{"compound": "Ca8Rh3Ag2", "space_group": "Cmmm, orthorhombic", "method": "r2SCAN meta-GGA", "resistivity times mean free path along worst axis [×10⁻¹⁶ Ω m²]": 49.0}
{"compound": "Au2NiGa", "space_group": "P4/mmm", "method": "HSE06 hybrid DFT", "formation energy [eV/atom]": -0.10}